MoO4Ta (space group Cmmm, no. 65) by revPBE (remark: doubtful: the cell isn't fully relaxed) → cell volume V 141.3 Å³, number of atoms in the cell 12
BaRh2AsP (space group I4mm) by SOGGA → volume of the conventional unit cell (10 atoms) 196.1 Å³
CoNi2Ge3 (space group P4/mmm) by DFT-PBEsol → unit cell volume (Z = 1) 73.89 Å³
Hf4Au4In3Ga (space group P-43m) by DFT-PBEsol → cell volume 255.2 Å³, number of formula units Z 1, volume per atom 21.27 Å³
CoCuNi (space group Imm2, no. 44) by optB88-vdW → unit cell volume (Z = 2) 66.97 Å³
Ga2TeS (space group P2/m) by rev-vdW-DF2 → unit-cell volume 210.7 Å³, number of atoms in the cell 8, volume per atom 26.33 Å³
PtPu2 (space group Pnma, no. 62) by DFT (LDA) → volume of the unit cell 264.4 Å³, number of formula units Z 4
Li2ScSe4Y (space group P2/m, no. 10) by BLYP → unit-cell volume 186.4 Å³, number of atoms in the cell 8
AlGaO3 (space group R3m, no. 160) by PBE+D3(BJ) → cell volume (hexagonal axes) 155.7 Å³, number of atoms in the cell 15, volume per atom 10.38 Å³
Ag2CaSe4Sn (space group Imma, no. 74) by DFT-r2SCAN → unit cell volume 749.1 Å³, number of atoms in the cell 32
In2Ga4ScAlSe12 (space group P1) by DFT-PBEsol → conventional cell volume (20 atoms) 470.4 Å³, volume per atom 23.52 Å³
InSc5 (space group Amm2, no. 38) by DFT-r2SCAN → conventional cell volume 289.0 Å³, number of formula units Z 2, volume per atom 24.08 Å³